DFT results

[r²SCAN+rVV10] SnAs2S2Te2 (space group R3m): conventional cell volume (hexagonal axes, Z = 3) = 524.3 Å³, volume per atom = 24.97 Å³
[r²SCAN] Pb2GeO6 (space group P4_2/mnm): conventional cell volume (18 atoms) = 222.3 Å³